Computed values

tetragonal ZnNi2O4 (zinc nickel oxide) (space group I4_1/a) | DFT (LDA) | volume of the conventional unit cell (Z = 4): 262.5 Å³
body-centered cubic Rb | PET-MAD-S 1.6 (machine-learned potential) | volume of the conventional unit cell (2 atoms): 187.4 Å³